With r²SCAN, we obtain for YSc3 (Pmmn) an energy above hull (E_hull) of 26 meV per atom, an E_coh of 4.03 eV per atom, a DOS at the Fermi level of 0.86 per eV per atom, an unenhanced Sommerfeld coefficient γ of 8.16 mJ/(mol K²) and a mass density of 3.43 g/cm3.
Calculations on KCd2Zn2P3 (R-3m) with r²SCAN yield an energy above hull (E_hull) of 67 meV per atom, an E_coh of 2.31 eV per atom, a DOS at the Fermi level of 0.015 per eV per atom, an unenhanced Sommerfeld coefficient γ of 0.24 mJ/(mol K²) and a mass density of 4.51 g/cm3.
With r²SCAN, we obtain for Zr6Ti4Al3Sb3 (P-62m) an energy above hull (E_hull) of 0.0 meV per atom, an E_coh of 5.09 eV per atom, a DOS at the Fermi level of 0.52 per eV per atom, an unenhanced Sommerfeld coefficient γ of 19.7 mJ/(mol K²), a mass density of 6.19 g/cm3 and a formation energy with SOC of -0.638 eV per atom.
Calculations on LaYIr2Ga2 (P-3m1) with r²SCAN yield an energy above hull (E_hull) of 38 meV per atom, an E_coh of 5.52 eV per atom, a DOS at the Fermi level of 0.56 per eV per atom, an unenhanced Sommerfeld coefficient γ of 7.86 mJ/(mol K²), a mass density of 9.94 g/cm3 and a formation energy with SOC of -0.853 eV per atom.
Calculations on V2CrMn (Fm-3m) with r²SCAN yield an energy above hull (E_hull) of 0.0 meV per atom, an E_coh of 4.14 eV per atom, a DOS at the Fermi level of 0.52 per eV per atom, an unenhanced Sommerfeld coefficient γ of 4.88 mJ/(mol K²) and a mass density of 6.85 g/cm3.
Calculations on AuMo6Te6 (C2) with r2SCAN+rVV10 yield an energy above hull (E_hull) of 20 meV per atom, an E_coh of 4.43 eV per atom, a DOS at the Fermi level of 0.35 per eV per atom, an unenhanced Sommerfeld coefficient γ of 10.8 mJ/(mol K²), a mass density of 7.82 g/cm3 and a formation energy with SOC of -0.206 eV per atom.
With r²SCAN, we obtain for Ra2Yb(BO3)2 (C2/m) an energy above hull (E_hull) of 0.0 meV per atom, an E_coh of 6.12 eV per atom, a DOS at the Fermi level of 0.10 per eV per atom, an unenhanced Sommerfeld coefficient γ of 2.6 mJ/(mol K²), a mass density of 7.63 g/cm3 and a formation energy with SOC of -2.987 eV per atom.
Calculations on BaCu6As4 (I4/mmm) with r²SCAN yield an energy above hull (E_hull) of 42 meV per atom, an E_coh of 3.63 eV per atom, a DOS at the Fermi level of 0.42 per eV per atom, an unenhanced Sommerfeld coefficient γ of 11.0 mJ/(mol K²) and a mass density of 6.91 g/cm3.
With r²SCAN, we obtain for ZrInGa2 (P4/mmm) an energy above hull (E_hull) of 99 meV per atom, an E_coh of 3.82 eV per atom, a DOS at the Fermi level of 0.40 per eV per atom, an unenhanced Sommerfeld coefficient γ of 3.76 mJ/(mol K²) and a mass density of 7.59 g/cm3.
With r²SCAN, we obtain for SrFeIrP2 (I-4m2) an energy above hull (E_hull) of 74 meV per atom, an E_coh of 4.91 eV per atom, a DOS at the Fermi level of 0.75 per eV per atom, an unenhanced Sommerfeld coefficient γ of 8.80 mJ/(mol K²), a mass density of 7.27 g/cm3 and a formation energy with SOC of -0.833 eV per atom.
Calculations on Sr2Mo3As3 (P-6m2) with r²SCAN yield an energy above hull (E_hull) of 0.0 meV per atom, an E_coh of 4.41 eV per atom, a DOS at the Fermi level of 0.12 per eV per atom, an unenhanced Sommerfeld coefficient γ of 2.32 mJ/(mol K²) and a mass density of 6.31 g/cm3.
Calculations on Ca3PuS4 (P4/mmm) with r²SCAN yield an energy above hull (E_hull) of 28 meV per atom, an E_coh of 5.03 eV per atom, a DOS at the Fermi level of 0.20 per eV per atom, an unenhanced Sommerfeld coefficient γ of 3.76 mJ/(mol K²), a mass density of 4.42 g/cm3 and a formation energy with SOC of -2.336 eV per atom.
With r²SCAN, we obtain for CrNi2Cu (P4/mmm) an energy above hull (E_hull) of 23 meV per atom, an E_coh of 4.15 eV per atom, a DOS at the Fermi level of 0.58 per eV per atom, an unenhanced Sommerfeld coefficient γ of 5.44 mJ/(mol K²) and a mass density of 8.62 g/cm3.
With r²SCAN, we obtain for ZrNb5C5 (C2/m) an energy above hull (E_hull) of 49 meV per atom, an E_coh of 7.61 eV per atom, a DOS at the Fermi level of 0.33 per eV per atom, an unenhanced Sommerfeld coefficient γ of 8.5 mJ/(mol K²) and a mass density of 7.47 g/cm3.
With r²SCAN, we obtain for Ti2AgZn (P4mm) an energy above hull (E_hull) of 53 meV per atom, an E_coh of 3.53 eV per atom, a DOS at the Fermi level of 0.52 per eV per atom, an unenhanced Sommerfeld coefficient γ of 4.92 mJ/(mol K²) and a mass density of 6.86 g/cm3.
Measurements on AgSbSe2 (Fm-3m) find a formation enthalpy of -91 kJ/mol, or -0.236 eV/atom (298 K, EMF). Measurements on AgSbSe2 (halite, Fm-3m) find a density of 6.6 g/cm³. With r²SCAN, we obtain for AgSbSe2 (I41/amd) an energy above hull (E_hull) of 47 meV per atom, an E_coh of 2.81 eV per atom, a DOS at the Fermi level of 0.10 per eV per atom, an unenhanced Sommerfeld coefficient γ of 1.00 mJ/(mol K²), a mass density of 6.77 g/cm3 and a formation energy with SOC of -0.189 eV per atom.
With r²SCAN, we obtain for Sr4Pd5As5 (Cmcm) an energy above hull (E_hull) of 0.0 meV per atom, an E_coh of 4.01 eV per atom, a DOS at the Fermi level of 0.35 per eV per atom, an unenhanced Sommerfeld coefficient γ of 11.5 mJ/(mol K²) and a mass density of 6.74 g/cm3.
Calculations on Ag13Ga5 (Pm) with r²SCAN yield an energy above hull (E_hull) of 2 meV per atom, an E_coh of 2.87 eV per atom, a DOS at the Fermi level of 0.23 per eV per atom, an unenhanced Sommerfeld coefficient γ of 9.9 mJ/(mol K²) and a mass density of 9.59 g/cm3.
Calculations on Y3GaO (Cmcm) with r²SCAN yield an energy above hull (E_hull) of 36 meV per atom, an E_coh of 5.19 eV per atom, a DOS at the Fermi level of 0.50 per eV per atom, an unenhanced Sommerfeld coefficient γ of 5.90 mJ/(mol K²) and a mass density of 5.55 g/cm3.
Calculations on La2Rh6SnB (R-3m) with r²SCAN yield an energy above hull (E_hull) of 78 meV per atom, an E_coh of 5.62 eV per atom, a DOS at the Fermi level of 0.63 per eV per atom, an unenhanced Sommerfeld coefficient γ of 14.9 mJ/(mol K²), a mass density of 9.20 g/cm3 and a formation energy with SOC of -0.626 eV per atom.
With r²SCAN, we obtain for BaSn2 (P63/mmc) an energy above hull (E_hull) of 24 meV per atom, an E_coh of 3.52 eV per atom, a DOS at the Fermi level of 0.10 per eV per atom, an unenhanced Sommerfeld coefficient γ of 0.66 mJ/(mol K²), a mass density of 5.75 g/cm3 and a formation energy with SOC of -0.673 eV per atom.
With r²SCAN, we obtain for Y3FeAl3Ge2 (P-62m) an energy above hull (E_hull) of 0.0 meV per atom, an E_coh of 4.66 eV per atom, a DOS at the Fermi level of 0.09 per eV per atom, an unenhanced Sommerfeld coefficient γ of 1.98 mJ/(mol K²) and a mass density of 5.19 g/cm3.
Calculations on Sr2PdSn8 (P4/mmm) with r²SCAN yield an energy above hull (E_hull) of 105 meV per atom, an E_coh of 3.40 eV per atom, a DOS at the Fermi level of 0.36 per eV per atom, an unenhanced Sommerfeld coefficient γ of 9.2 mJ/(mol K²), a mass density of 6.91 g/cm3 and a formation energy with SOC of -0.327 eV per atom.
With r²SCAN, we obtain for YRuRh2B (P4/mmm) an energy above hull (E_hull) of 46 meV per atom, an E_coh of 6.14 eV per atom, a DOS at the Fermi level of 0.53 per eV per atom, an unenhanced Sommerfeld coefficient γ of 6.25 mJ/(mol K²) and a mass density of 9.28 g/cm3.
With r²SCAN, we obtain for Zr2V4Ga3C3 (C2/c) an energy above hull (E_hull) of 0.0 meV per atom, an E_coh of 5.84 eV per atom, a DOS at the Fermi level of 0.46 per eV per atom, an unenhanced Sommerfeld coefficient γ of 13.0 mJ/(mol K²) and a mass density of 6.73 g/cm3.
Calculations on Ti2IrTe6 (C2/m) with r2SCAN+rVV10 yield an energy above hull (E_hull) of 45 meV per atom, an E_coh of 4.23 eV per atom, a DOS at the Fermi level of 0.26 per eV per atom, an unenhanced Sommerfeld coefficient γ of 5.58 mJ/(mol K²), a mass density of 7.17 g/cm3 and a formation energy with SOC of -0.613 eV per atom.
Calculations on CaAu2Al4Si (P4/nmm) with r²SCAN yield an energy above hull (E_hull) of 0.0 meV per atom, an E_coh of 4.06 eV per atom, a DOS at the Fermi level of 0.23 per eV per atom, an unenhanced Sommerfeld coefficient γ of 4.24 mJ/(mol K²), a mass density of 6.29 g/cm3 and a formation energy with SOC of -0.600 eV per atom.
With r²SCAN, we obtain for MgCo6AsP3 (P-6m2) an energy above hull (E_hull) of 90 meV per atom, an E_coh of 4.33 eV per atom, a DOS at the Fermi level of 0.41 per eV per atom, an unenhanced Sommerfeld coefficient γ of 10.6 mJ/(mol K²) and a mass density of 7.10 g/cm3.
Calculations on Y4Mg3Au (P4/mmm) with r²SCAN yield an energy above hull (E_hull) of 27 meV per atom, an E_coh of 3.44 eV per atom, a DOS at the Fermi level of 0.73 per eV per atom, an unenhanced Sommerfeld coefficient γ of 13.68 mJ/(mol K²), a mass density of 4.93 g/cm3 and a formation energy with SOC of -0.323 eV per atom.
Calculations on Mn2Au8In (C2/m) with r²SCAN yield an energy above hull (E_hull) of 25 meV per atom, an E_coh of 3.50 eV per atom, a DOS at the Fermi level of 0.27 per eV per atom, an unenhanced Sommerfeld coefficient γ of 7.0 mJ/(mol K²), a mass density of 15.56 g/cm3 and a formation energy with SOC of -0.209 eV per atom.
With r²SCAN, we obtain for MgNi2IrC (P4/mmm) an energy above hull (E_hull) of 49 meV per atom, an E_coh of 5.28 eV per atom, a DOS at the Fermi level of 0.32 per eV per atom, an unenhanced Sommerfeld coefficient γ of 3.75 mJ/(mol K²), a mass density of 9.72 g/cm3 and a formation energy with SOC of -0.124 eV per atom.
Calculations on Tl2UTe3 (C2/m) with r2SCAN+rVV10 yield an energy above hull (E_hull) of 0.0 meV per atom, an E_coh of 3.74 eV per atom, a DOS at the Fermi level of 0.17 per eV per atom, an unenhanced Sommerfeld coefficient γ of 2.40 mJ/(mol K²), a mass density of 8.00 g/cm3 and a formation energy with SOC of -0.669 eV per atom.